First-principles data

Q: What does r2SCAN with the RPA's correction give for a neutral vacancy on the N sublattice (V(N)) in ordered In0.8Al0.2N (I-4, no. 82)?
A: The RPA-corrected nitrogen vacancy formation energy is 0.79 eV.

Q: What does r2SCAN with the RPA's correction give for a neutral N vacancy in Mn3TiN4 (Pm-3m)?
A: The RPA-corrected nitrogen vacancy formation energy is 0.59 eV.